Simulation summary

| Formula | Symmetry | Method | RPA-based ideal brittle fracture toughness KG [MPa √m] |
|---|---|---|---|
| LiSrP | P6₃/mmc, no. 194 | derived from r2SCAN, and from the RPA on the lowest face (on RPBE's orbitals, with r2SCAN's relaxation) | 0.382 |